Pb7CdSn8Te16 (Cm), no spin by HSEsol -> density 7.43 g/cm3
Cs2ZnCl5 (P4/mmm) by HSE03 -> computed band gap 0.0 eV
C (Fd-3m), +3% biaxial strain in the (110) plane by r2SCAN meta-GGA -> lowest ω_opt(Γ) (< 0 if imaginary) 1211 cm-1, average ε_∞ 5.909, static refractive index n(0) averaged over directions 2.431 [expt.: unstrained C (diamond, Fd-3m): electronic permittivity = 5.5, refractive index = 2.4 (293 K)]
HfTi2C2 (R-3m), (01-12) face, terminated by Ti over C by r2SCAN meta-GGA -> electron work function 2.8 eV
La6Co2Ni (P-31m) by r2SCAN+rVV10 -> volume per atom 31 Å³ per atom
Sn4GeSe5 (I4) by r2SCAN+rVV10 -> ab-plane effective electron mass 0.17 mₑ, electron effective mass along c 0.20 mₑ
Sc2TiTaN4 (P2/m) by r2SCAN meta-GGA -> σ_abs/V for a small spherical nanoparticle in water at λ = 400–700 nm 46 μm²/μm³, σ_abs/V for a small spherical nanoparticle in water at λ = 700–1350 nm 3.4 μm²/μm³
Sn(100) on Ca-ended CaSnO3(010) (orthorhombic perovskite structure) by r2SCAN+rVV10 (remark: this method failed a lab check: a work of adhesion's change between two substrates) -> reversible work per unit area to separate the interface into two free surfaces 0.620 J m-2, work of adhesion (capped at twice the metal surface energy) 0.620 J m-2, contact angle θ 87.5 degrees
Rb2Mo9S11 (R-3c) by r2SCAN meta-GGA -> average QTAIM atomic volume of Rb 27.0 Å³, average QTAIM atomic volume of Mo 13.7 Å³, average QTAIM atomic volume of S 26.0 Å³
Np2MnIr3 (R-3m) by r2SCAN meta-GGA -> reflectivity (450 nm) 54 %, reflectivity (550 nm) 58 %, reflectivity (633 nm) 62 %, reflectivity (650 nm) 62 %
manganese tetraboride (MnB4) (Pnnm) by r2SCAN meta-GGA -> largest sphere-integrated spin magnetisation 0.74 μ_B, mean spin-splitting energy over the uppermost 1 eV of the occupied bands 0.038 eV, mean spin-splitting energy over the first 1 eV of the unoccupied bands 0.11 eV, min E(other magnetic orders) − min E(altermagnetic orders) 4.1 meV per magnetic atom
ZrS2 (Fd-3m) by r2SCAN meta-GGA -> Pugh's ratio B/G 1.47, longitudinal sound velocity v_L 4.82 km s⁻¹, transverse elastic wave velocity v_t 2.88 km s⁻¹, average acoustic velocity 3.19 km s⁻¹, characteristic Debye temperature Θ 329 K, κ_L,min 0.71 W/(m·K)
calcium metaphosphate (CaP2O6) (Cc), C_O, site 4a at 0.11 0.1 0.54, in the growth that favours it most by r2SCAN with HSE06 band edges -> defect formation energy with E_F halfway between the VBM and CBM 4.00 eV
Lu2Zr2O7 (C2/m) by r2SCAN meta-GGA (remark: elastically unstable) -> elastic constant C44 3.1 GPa, elastic constant C55 49.6 GPa, elastic constant C66 43.2 GPa, elastic constant C15 -16.1 GPa, elastic constant C25 31.5 GPa, elastic constant C35 3.6 GPa
BaCuPuO5 (C2/c) by r2SCAN meta-GGA -> Cu magnetic moment -0.30 μ_B, Pu magnetic moment 1.57 μ_B
SnGeSi4 (P3m1), +1.6% uniaxial strain along [0001], other dimensions held by DFT (PBEsol) -> lowest ω_opt(Γ) (< 0 if imaginary) 39.34 cm-1
K2AgSb3O9 (Pn-3) by r2SCAN with HSE06 band edges (remark: only lower bounds) -> p-type Fermi-level pinning energy relative to the valence band maximum 0.48 eV, n-type doping limit below the CBM 0.87 eV
LaS2 (Pnma), (100) surface, 8.0 Å film by r2SCAN+D3(BJ)-ATM (remark: doubtful: the cells may differ in a second way, such as a distortion that only some of them made, so their differences needn't come from the stated change) -> computed band gap 2.0 eV
monoclinic HfZrO4(001) [ferroelectric hafnia (100)] on rock-salt TbN(100) by r2SCAN+rVV10 -> work per unit area to separate the interface into two free surfaces 1.74 J m-2, shortest interfacial contact distance 2.25 Å, interfacial dipole 2.27 eV
ZnGa2TeSe3 (P1) by r2SCAN+rVV10 and r2SCAN (remark: signs depend on the cell's orientation) -> piezoelectric modulus d21 0.1 pC/N, piezoelectric modulus d22 0.5 pC/N, piezoelectric modulus d23 -0.4 pC/N, piezoelectric modulus d24 0.1 pC/N, piezoelectric modulus d25 -1.6 pC/N, piezoelectric modulus d26 0.3 pC/N
CsEuS2 (P6_3/mmc) by r2SCAN+rVV10 -> main component V_zz of the EFG tensor at Cs -15.9 ×10²¹ V/m², Cs quadrupolar asymmetry parameter η_Q 0.00, Cs quadrupolar coupling magnitude 1.32 MHz, highest nuclear quadrupole resonance frequency of cesium 0.282 MHz, main component V_zz of the EFG tensor at S 1.55 ×10²¹ V/m², S quadrupolar asymmetry parameter η_Q 0.00
InxGa1−xAs (x = 0.875)/In0.8125Ga0.1875As0.625P0.375 heterostructure on a (001) InAs0.75P0.25 substrate by HSE06+SOC -> conduction-band edge of In0.8125Ga0.1875As0.625P0.375 above that of In0.875Ga0.125As 0.200 eV, valence-band edge of In0.875Ga0.125As above that of In0.8125Ga0.1875As0.625P0.375 0.0660 eV, computed band gap E_g of In0.875Ga0.125As 0.335 eV, computed band gap E_g of In0.8125Ga0.1875As0.625P0.375 0.601 eV
Zr7N (P6_3/m), no spin by r2SCAN meta-GGA -> ΔE_f -0.5 eV atom⁻¹
SrIrRh2Ga4 (R-3m), neutral Ir-on-Ga antisite (13-fold site), 32-atom cell by HSE06 hybrid DFT -> DOS within ~0.4 eV of E_F 0.373 states/eV per atom
BaVOF4 (Fdd2), (010) face, terminated by F over OF by r2SCAN+U -> site-projected magnetic moment of the outermost V atoms 0.73 μ_B
SrPt6P2 (Pa-3) by r2SCAN meta-GGA -> average QTAIM atomic volume of Sr 16.7 Å³, average QTAIM atomic volume of Pt 18.9 Å³, average QTAIM atomic volume of P 12.3 Å³
NaEu2AlP3 (C2/m) by r2SCAN meta-GGA -> NN P–P separation 2.32 Å, nearest-neighbour Al–P distance 2.34 Å, nearest-neighbour Na–P distance 2.65 Å, nearest-neighbour Eu–P distance 2.96 Å
BaIrO5 (P-1) by HSE06 hybrid DFT -> computed band gap 1.4 eV
amorphous Al70Si30 oxide by a learned potential -> density 2.702 g/cm3, atomic density 80.268 atoms/nm³, average cation CN 4.287
RbBeSb (Cmce) by r2SCAN meta-GGA -> density 3.40 g/cm3, decomposition energy ΔE_d (compound minus competing phases) 243 meV/atom, cohesive energy (E_coh) 2.51 eV atom⁻¹
terbium calcium oxyborate (Ca4TbO(BO3)3) (Cm), at 300 K by r2SCAN meta-GGA -> third-order anharmonic force in classically sampled thermal configurations as a percent of the harmonic force 14
Sc2FeCuC (P4/mmm) by r2SCAN meta-GGA -> L* 72, CIELAB a* -1, CIELAB yellow-blue coordinate b* 0.00, C*_ab 1